orthorhombic CaMg<sub>15</sub>O<sub>16</sub> in Pmmm
functional: HSE06
formation energy from the elements: -2.78 eV/atom

monoclinic Ag<sub>3</sub>Mg<sub>2</sub>SnS<sub>6</sub> in C2/m
functional: r²SCAN
electric field gradient V<sub>zz</sub> at Mg: 0.65 ×10²¹ V/m²
magnesium electric field gradient (EFG) asymmetry parameter: 0.31
magnitude of C<sub>Q</sub>(Mg): 3.11 MHz
highest-frequency Mg NQR line: 0.916 MHz
electric field gradient V<sub>zz</sub> at Sn: 0.01 ×10²¹ V/m²

monoclinic In<sub>4</sub>SeS<sub>3</sub> in Cm, under biaxial strain of +1% in the (100) plane, other dimensions fixed
functional: r2SCAN+D3(BJ)
lowest optical phonon frequency at Γ (imaginary shown as negative): 45.68 cm-1

trigonal Sc<sub>3</sub>Ti<sub>4</sub>Ge<sub>2</sub>N<sub>10</sub> in P-3m1
functional: phonons alone in r2SCAN, at 300 K
electron mean free path λ at 300 K (r2SCAN, with any SOC correction): 2.2 nm
phonon-limited electrical resistivity at 300 K: 107.25 μΩ·cm

orthorhombic vanadium(III) oxybromide (VOBr) in Pmmn
functional: r2SCAN+U+rVV10
electric field gradient V<sub>zz</sub> at V: 5.35 ×10²¹ V/m²
vanadium electric field gradient (EFG) asymmetry parameter: 0.96
magnitude of C<sub>Q</sub>(V): 6.72 MHz
highest-frequency V NQR line: 1.30 MHz
electric field gradient V<sub>zz</sub> at O: 1.86 ×10²¹ V/m²
oxygen electric field gradient (EFG) asymmetry parameter: 0.14

tetragonal Tm<sub>3</sub>Al<sub>2</sub> in P4<sub>2</sub>/mnm, (001) face, terminated by 2 Tm over Al
functional: r²SCAN
vacuum work function: 2.95 eV

triclinic Mn<sub>2</sub>RuIr<sub>6</sub> in P-1, Mössbauer hyperfine parameters of 99Ru
functional: r²SCAN
chemical isomer shift of Ru relative to ruthenium metal: -0.17 mm/s
eQV_zz(Ru): -0.28 mm/s
electric field gradient V<sub>zz</sub> at Ru: -3.58 ×10²¹ V/m²
ruthenium electric field gradient (EFG) asymmetry parameter: 0.32

monoclinic GdLuGaAlO<sub>6</sub> in P2<sub>1</sub>
functional: HSE06, of the electrons alone, at long wavelengths
n<sub>max</sub> − n<sub>min</sub>: 0.028
optical refractive index: 1.980

orthorhombic AcB<sub>3</sub>O<sub>6</sub> in Ibam
functional: r2SCAN shifted to the HSE06 gap
long-wavelength refractive index: 1.69
ε<sub>inf</sub>: 2.86
index of refraction at 589 nm: 1.71
long-wavelength refractive-index anisotropy: 0.042
birefringence (λ = 589 nm): 0.043
Abbe number V<sub>d</sub>: 76

CsLuTe2 in P63/mmc
functional: PBEsol
elastic stiffness c13: 19.39 GPa
elastic stiffness c33: 59.46 GPa
elastic stiffness c44: 20.61 GPa
Poisson's ratio from the Hill-averaged bulk and shear moduli: 0.252
speed of sound (longitudinal, polycrystalline): 2.916 km/s
transverse acoustic velocity v<sub>T</sub> in polycrystalline form: 1.679 km/s

hexagonal Ta<sub>3</sub>NbCr<sub>3</sub> in P-6m2
functional: PET-OMat-S (machine-learned potential)
transverse acoustic velocity v<sub>T</sub> in polycrystalline form: 2.669 km/s
Debye temperature from elastic wave velocities: 356.7 K

triclinic CdP<sub>15</sub> in P-1
functional: r2SCAN+rVV10
ρ × λ (worst axis): 112 ×10⁻¹⁶ Ω m²

monoclinic Ti<sub>2</sub>NiAs in P2<sub>1</sub>/m
functional: r²SCAN
avg. Im ε<sub>inter</sub> for λ from 800 to 2500 nm: 35

Sr2Cu2ZnO2S2 in I4/mmm
functional: r²SCAN
number of electrons in occupied 3d states per Cu atom: 9.8
centroid of the occupied Cu 3d PDOS (E<sub>VBM</sub> = 0): -2.24 eV
number of electrons in occupied 3d states per Zn atom: 9.9
centroid of the occupied Zn 3d PDOS (E<sub>VBM</sub> = 0): -6.37 eV
number of electrons in occupied 2p states per O atom: 5.4
centroid of the occupied O 2p PDOS (E<sub>VBM</sub> = 0): -3.35 eV

tetragonal K<sub>2</sub>Na<sub>2</sub>SSe in P4mm
functional: PBEsol
static dielectric constant ε<sub>0</sub>: 9.2

NaCl-type dysprosium arsenide
functional: r²SCAN
largest phonon frequency in the Brillouin zone: 198 cm-1
centroid of the phonon DOS: 135 cm-1
first-moment Debye temperature: 260 K
largest phonon band gap: 0 cm-1
zero-point vibrational energy: 25.2 meV/atom
specific heat at constant volume at 298 K: 0.202 J/g·K

rhombohedral CsYSe<sub>2</sub> in R-3m
functional: LDA
remark: doubtful: it includes the strain energy of another functional's geometry
formation energy from the elements: -1.78 eV/atom

Ba2PtAg in Amm2
functional: r²SCAN
electronic density of states at the Fermi level N(E<sub>F</sub>): 0.59 per eV per atom

orthorhombic Rb<sub>2</sub>Nb<sub>3</sub>W<sub>3</sub>O<sub>14</sub>F<sub>4</sub> in Pmm2
functional: optB86b-vdW
total magnetic moment per atom: 0.00 μB per atom

orthorhombic Mg<sub>2</sub>GaVN<sub>4</sub> in Pmn2<sub>1</sub>
functional: r²SCAN
formation energy from the elements: -1.00 eV/atom

hexagonal Nb<sub>6</sub>NiAl<sub>2</sub> in P-62m
functional: r²SCAN
450 nm reflectance: 54 %
550 nm reflectance: 57 %
633 nm reflectance: 59 %
650 nm reflectance: 59 %

orthorhombic LaB<sub>2</sub>C in Pbam
functional: r²SCAN
colour parameter L*: 69
CIELAB red-green coordinate a*: -1
b*: 5
colour coordinate C* (CIELAB): 6

cubic NbFeAs in F-43m
functional: r²SCAN
energy offset between the first and second valence bands: 0.00 eV

tetragonal Sr<sub>2</sub>CoScPO<sub>3</sub> in P4/nmm
functional: r²SCAN
magnitude of C<sub>Q</sub>(Sc): 36.1 MHz
highest-frequency Sc NQR line: 7.74 MHz